Computed values

half-Heusler ZrPdGe | DFT-r2SCAN | cell volume (Z = 4) 230.6 Å³ | volume per atom 19.22 Å³
Al₃NiRu in P3m1 | DFT-HSE06 | unit cell volume (Z = 1) 72.36 Å³
Ca₂LaZn in Cmcm | r²SCAN+rVV10 | unit cell volume 527.4 Å³ | number of atoms in the cell 16 | volume per atom 32.96 Å³
MnCoB₂ in I-4m2 | PET-OMat-S (machine-learned potential) | unit cell volume 128.4 Å³ | number of atoms in the cell 16
ThPt₃B in P4mm | DFT-r2SCAN | unit-cell volume (5 atoms) 83.30 Å³
MgCu5 in R32 | DFT-r2SCAN | unit-cell volume (hexagonal axes) 223.0 Å³ | number of formula units Z 3 | volume per atom 12.39 Å³
potassium hexafluorovanadate(V) in R-3m | DFT-PBE | unit cell volume (hexagonal axes, 24 atoms) 379.2 Å³
YNpAs₂ in P4/mmm | DFT-r2SCAN | volume of the conventional unit cell 102.2 Å³ | number of formula units Z 1
Ra3Ac4O9 in R3 | DFT-r2SCAN | conventional cell volume (hexagonal axes) 1057 Å³ | number of formula units Z 3 | volume per atom 22.02 Å³
AgAu₃Br₃I in Cm | DFT-r2SCAN | cell volume (16 atoms) 532.6 Å³
Al₄NAs₂Sb in I-4 | DFT-r2SCAN | cell volume V 323.1 Å³ | number of atoms in the cell 16 | volume per atom 20.19 Å³
Ti₃Mn₂Al₂B₃ in R-3m | DFT-PBE | conventional cell volume (hexagonal axes, Z = 3) 386.1 Å³
Tl₂HfF₆ in C2/c | r²SCAN+rVV10 | unit cell volume (Z = 4) 552.6 Å³
CuSi in Cmcm | DFT-r2SCAN | conventional cell volume (8 atoms) 110.2 Å³
calcium tantalum oxynitride in Pmc2₁ | DFT-r2SCAN | cell volume V (Z = 4) 245.4 Å³ | volume per atom 12.27 Å³
Ag3AsO4 in R3c | DFT-HSE06 | unit-cell volume (hexagonal axes) 712.8 Å³ | number of atoms in the cell 48
Zr₄N₃ in Cmmm | DFT-PBEsol | cell volume V (14 atoms) 189.3 Å³
LaLuSe3 in Cmcm | r²SCAN+rVV10 | unit cell volume (20 atoms) 527.4 Å³
SnGe₄S₃Te₂ in R3m | DFT-PBEsol | cell volume (hexagonal axes) 686.2 Å³ | number of formula units Z 3
divanadium hydride in C2/m | HSEsol | unit cell volume (Z = 2) 54.70 Å³ | volume per atom 9.116 Å³
SnHgSe₂ in P-6m2 | rev-vdW-DF2 | cell volume V 267.1 Å³ | number of atoms in the cell 8
C14 ZrMn₂ | DFT (LDA) (remark: doubtful) | cell volume (12 atoms) 160.5 Å³
Cd₈S₅SeTe₂ in P2/m | MACE-MPA-0 (machine-learned potential) | unit cell volume (16 atoms) 370.2 Å³
WRe₂B in Cmcm | DFT-r2SCAN | cell volume 201.3 Å³ | number of atoms in the cell 16 | volume per atom 12.58 Å³